Simulation summary

When rhombohedral PtCoNi6 (R-3m, #166) is calculated with PET-OMat-S (machine-learned potential), the cell volume (hexagonal axes) is 277.7 Å³ and the number of atoms in the cell is 24.

When hexagonal LaYCo8B2 (P6/mmm, #191) is calculated with DFT (PBE), the cell volume (12 atoms) is 151.9 Å³.

When orthorhombic Sc2Nb3Al2Si2 (Pnma, #62) is calculated with DFT (r2SCAN), the cell volume is 636.8 Å³ and the number of formula units Z is 4.

We ran GFN1-xTB (tight binding) on rhombohedral InGa2AlAs4 (R3m, #160) and found that its cell volume (hexagonal axes) is 569.4 Å³, its number of formula units Z is 3 and its volume per atom is 23.73 Å³.

We ran DFT-LDA on VWSe3Te (P3m1) and found that its cell volume (Z = 1) is 122.2 Å³.

We ran DFT (r2SCAN) on orthorhombic RbBaBr3 (Pnma, #62) and found that its cell volume is 859.2 Å³ and its number of atoms in the cell is 20.

We ran DFT (PBEsol) on orthorhombic W2CoB2 (Immm, #71) and found that its cell volume is 101.0 Å³, its number of atoms in the cell is 10 and its volume per atom is 10.10 Å³.

We ran DFT (PBE) on cubic AlB3P4 (P-43m, #215) and found that its cell volume is 111.5 Å³ and its number of formula units Z is 1.

When monoclinic KMgSbBr2Cl4 (C2, #5) is calculated with DFT (PBEsol), the cell volume is 554.0 Å³, the number of formula units Z is 2 and the volume per atom is 30.78 Å³.

We ran rev-vdW-DF2 on trigonal VTaCSe2 (P3m1, #156) and found that its cell volume is 80.54 Å³ and its number of formula units Z is 1.

When tetragonal InO (I4/mmm, #139) is calculated with DFT (r2SCAN), the cell volume (8 atoms) is 145.7 Å³.

When orthorhombic ZrTiSi2 (Cmmm, #65) is calculated with DFT (PBE), the cell volume is 131.3 Å³, the number of formula units Z is 2 and the volume per atom is 16.42 Å³.

When tetragonal TaP (I41md, #109) is calculated with PET-OMAD-S (machine-learned potential), the cell volume (8 atoms) is 123.6 Å³ and the volume per atom is 15.45 Å³.

We ran DFT (r2SCAN) on orthorhombic NbAu5 (Cmmm, #65) and found that its cell volume is 211.7 Å³ and its number of atoms in the cell is 12.

We ran DFT (r2SCAN) on tetragonal BaSr2InO (P4/mmm, #123) and found that its cell volume is 149.3 Å³ and its number of atoms in the cell is 5.

We ran r²SCAN+U+rVV10 on orthorhombic CrOF (Pmmn, #59) and found that its cell volume (Z = 2) is 64.20 Å³.

We ran hybrid DFT (HSE06) on hexagonal TaB2 and found that its cell volume (3 atoms) is 27.21 Å³.

We ran DFT (PBE) on rhombohedral K3Cu3As2 (R-3m, #166) and found that its cell volume (hexagonal axes) is 609.8 Å³, its number of atoms in the cell is 24 and its volume per atom is 25.41 Å³.

When triclinic PbP2O6 (P-1, #2) is calculated with r²SCAN+rVV10, the cell volume (18 atoms) is 250.0 Å³.

We ran r²SCAN+rVV10 on monoclinic C4H4BrKN2O3 (P21/c, #14) and found that its cell volume (60 atoms) is 738.0 Å³ and its volume per atom is 12.30 Å³.

We ran DFT (r2SCAN) on hexagonal Ta4WS8 (P63/mmc, #194) and found that its cell volume (Z = 2) is 469.6 Å³.

When monoclinic Cs2ZnCl4 (P21/m, #11) is calculated with r²SCAN+rVV10, the cell volume is 451.5 Å³ and the number of atoms in the cell is 14.

When orthorhombic HfTe5 (Cmcm, #63) is calculated with r²SCAN+D3(BJ), the cell volume (Z = 4) is 803.0 Å³ and the volume per atom is 33.46 Å³.

When chalcopyrite MgSiP2 is calculated with LAK, the cell volume is 336.3 Å³ and the number of atoms in the cell is 16.